{"compound": "orthorhombic KPdNp2S4", "space_group": "Cmcm, no. 63", "method": "DFT (r2SCAN)", "net magnetization [μB/atom]": 0.88}